Calculated properties

compound	symmetry	system	experimental value	functional	remark	result
Dy5Co2B6	R-3m	-	-	r²SCAN	-	Dy-5d N(EF) per eV per Dy atom 0.48; Co-3d N(EF) per eV per Co atom 0.42; B-2p N(EF) per eV per B atom 0.078
InWO4	#65	+1% biaxial strain parallel to (001)	-	vdW-DF-cx	-	D(E) averaged from about 0.2 eV below to about 0.2 eV above EF 0.208 states/eV per atom; E(ε) − E(0) 2.048 meV atom⁻¹; average in-plane normal stress (+ tensile, − compressive) 2.696 GPa
Cu2MgSiS4	#121	+2.25% biaxial strain parallel to (001), zero out-of-plane strain	unstrained Cu2MgSiS4 (orthorhombic, Pmn21): band gap 3.2 eV	ωB97X	-	calculated minimum direct band gap 7.514 eV
Sr5V3O12F	P63/m	F on O's site, site 12i at 0.09 0.34 0.57	-	HSE06	-	(+1/0) thermodynamic transition level above the valence band edge 3.40 eV; (+1/0) thermodynamic transition level below the conduction band edge 2.26 eV
ScFeGa	Amm2	-	-	r²SCAN	-	DOS(EF) 0.39 per eV per atom
C14H12N2O2	#7	-	-	r²SCAN+rVV10	-	stiffness matrix element C46 1.5 GPa
MgBr2	#164	-	formation enthalpy -123.9 kcal/mol (298 K)	revPBE+D3	-	formation energy from the elements -1.53 eV per atom
(NH4)2CrF5·6H2O	#165	-	-	r²SCAN+U+rVV10	-	∂Eg/∂p 48.1 meV/GPa; calculated slope of Eg versus the natural logarithm of volume -1.41 eV; calculated direct band gap deformation potential ∂Eg,dir/∂ln V -1.32 eV; logarithmic volume derivative of the magnetic moment -0.02; bulk modulus under hydrostatic loading 29.3 GPa
ordered Ba0.25Sr0.75Pt2	#160	-	-	r²SCAN	-	imaginary part of the interband dielectric function at 0.5 eV 44; imaginary part of the interband dielectric function at 0.75 eV 25; imaginary part of the interband dielectric function at 1 eV 20; imaginary part of the interband dielectric function at 1.25 eV 20; imaginary part of the interband dielectric function at 1.5 eV 27; imaginary part of the interband dielectric function at 2 eV 23
AlCs2P3O10	#14	-	-	r²SCAN	-	Bader volume averaged over Cs sites 37.5 Å^3; Bader volume averaged over Al sites 3.2 Å^3; Bader volume averaged over P sites 2.8 Å^3; Bader volume averaged over O sites 16.5 Å^3
Ca2Pt6Si3	P-62m	-	-	r²SCAN	-	shear elastic modulus 47.2 GPa; Young's modulus E 128 GPa; transverse contraction ratio 0.36; calculated density 11.5 g/cm^3; bulk modulus under hydrostatic loading 147 GPa; A^U 0.05
HfAgFrTe3	#11	-	-	r²SCAN+rVV10	-	energy above hull (E_hull) 0.0 meV atom⁻¹; calculated density 7.16 g/cm^3; SOC-corrected formation energy -0.902 eV per atom
β-Ga2O3	#12	Cr interstitial (Cr_i), under the most favorable growth conditions for the defect	-	r²SCAN with HSE06 band edges	further charges may be stable	defect formation energy at mid-gap 0.46 eV
CuHfGe	#194	-	-	r²SCAN	-	imaginary part of the interband dielectric function at 0.5 eV 19; imaginary part of the interband dielectric function at 0.75 eV 22; imaginary part of the interband dielectric function at 1 eV 21; imaginary part of the interband dielectric function at 1.25 eV 21; imaginary part of the interband dielectric function at 1.5 eV 23; imaginary part of the interband dielectric function at 2 eV 22
Tm2BaSe4	#62	temp. 600 K	-	r²SCAN+rVV10	-	lattice contribution to the thermal conductivity along a within one grain of size 100 nm 0.80 W m⁻¹ K⁻¹; lattice thermal conductivity κL of an individual 100 nm crystallite along the b axis 1.6 W m⁻¹ K⁻¹; lattice thermal conductivity κL of an individual 100 nm crystallite along the c axis 0.88 W m⁻¹ K⁻¹
LiCl·H2O	#63	F replacing O (F_O)	-	r²SCAN with HSE06 band edges	-	(+1/-1) thermodynamic transition level above the valence band edge 3.24 eV; (+1/-1) thermodynamic transition level below the conduction band edge 3.70 eV
RuTeSe	#61	-	-	r²SCAN	-	minimum anti-site pair energy 4.68 eV
Ba3Pd4Bi4	Immm	-	-	r²SCAN+rVV10	-	unscreened Drude plasma frequency ħω_p 3.00 eV; smallest principal Drude plasma energy ħω_p 2.06 eV; lowest plasmon energy 10.85 eV; solar absorptance at zero transmittance 53 %; T_vis of a 10 nm film 49 %; hyperbolic spectral bandwidth Δ(ħω) 0.25 eV
CuZr2Mg	#99	-	-	r²SCAN	-	atomic volume 19.9 Å3/atom
GaAlFe4Ti2	#51	superlattice with 2/2 periodicity	-	r²SCAN	doubtful	net magnetization 0.27 μ_B/atom
Sn2LiTe3	#164	(10-11) face	-	r²SCAN+rVV10	-	E_surf 0.42 J/m²
Mg3As2	Ia-3	Sc on Mg's site	-	r²SCAN with HSE06 band edges	further charges may be stable	number of unpaired electrons (q = +1) 0.00; number of unpaired electrons (q = 0) 1
W2GdTlO8	#164	-	-	HSE06	-	calculated energy band gap 5.71 eV
Pd6NbMg	#123	-	-	r²SCAN	-	incompressibility 176 GPa